PdIrSrGe2 (space group P4/nmm) by r2SCAN → plasma energy 4.20 eV, root-mean-square Fermi velocity 4.98 ×10⁵ m/s, ρ_0λ product 15.0 ×10⁻¹⁶ Ω m², ω_p,min 2.94 eV, ω_p,max 4.71 eV, product of resistivity and electron mean free path along the most favourable axis 12.0 ×10⁻¹⁶ Ω m²
Rh2LaSbAs (space group P4/nmm) by r2SCAN → plasma energy 3.25 eV, root-mean-square Fermi velocity 3.98 ×10⁵ m/s, ρ_0λ product 20.2 ×10⁻¹⁶ Ω m², ω_p,min 1.58 eV, ω_p,max 3.82 eV, product of resistivity and electron mean free path along the most favourable axis 15.0 ×10⁻¹⁶ Ω m²
Fe3CaSi2 (space group P63/mmc) by r2SCAN → plasma energy 4.46 eV, root-mean-square Fermi velocity 5.13 ×10⁵ m/s, ρ_0λ product 14.2 ×10⁻¹⁶ Ω m², ω_p,min 1.57 eV, ω_p,max 5.35 eV, product of resistivity and electron mean free path along the most favourable axis 9.99 ×10⁻¹⁶ Ω m²
La2YCBi (space group P4/mmm) by r2SCAN+rVV10 → plasma energy 4.20 eV, root-mean-square Fermi velocity 5.28 ×10⁵ m/s, ρ_0λ product 15.0 ×10⁻¹⁶ Ω m², ω_p,min 4.11 eV, ω_p,max 4.37 eV, product of resistivity and electron mean free path along the most favourable axis 13.2 ×10⁻¹⁶ Ω m²
Bi2IrCa8 (space group C2/m) by r2SCAN → plasma energy 1.62 eV, root-mean-square Fermi velocity 2.88 ×10⁵ m/s, ρ_0λ product 59.2 ×10⁻¹⁶ Ω m², ω_p,min 1.29 eV, ω_p,max 2.03 eV, product of resistivity and electron mean free path along the most favourable axis 39.5 ×10⁻¹⁶ Ω m²
Pt3PdHf2 (space group Pmc21) by r2SCAN → plasma energy 2.01 eV, root-mean-square Fermi velocity 2.86 ×10⁵ m/s, ρ_0λ product 42.4 ×10⁻¹⁶ Ω m², ω_p,min 1.92 eV, ω_p,max 2.12 eV, product of resistivity and electron mean free path along the most favourable axis 39.0 ×10⁻¹⁶ Ω m²
IrRuSrSi2 (space group I-4m2) by r2SCAN → plasma energy 3.96 eV, root-mean-square Fermi velocity 5.26 ×10⁵ m/s, ρ_0λ product 16.8 ×10⁻¹⁶ Ω m², ω_p,min 3.45 eV, ω_p,max 4.82 eV, product of resistivity and electron mean free path along the most favourable axis 12.0 ×10⁻¹⁶ Ω m²
Ca2MnPd3Ge4 (space group P-4m2) by r2SCAN → plasma energy 4.60 eV, root-mean-square Fermi velocity 6.08 ×10⁵ m/s, ρ_0λ product 14.6 ×10⁻¹⁶ Ω m², ω_p,min 2.76 eV, ω_p,max 5.29 eV, product of resistivity and electron mean free path along the most favourable axis 11.1 ×10⁻¹⁶ Ω m²